First-principles data

[DFT-LDA] Nb₂ScYO₈ (space group I4̄) (remark: doubtful: it includes the strain energy of another functional's geometry): mixing enthalpy with respect to I41/a YNbO₄ and I41/a ScNbO₄ = 13.18 meV per atom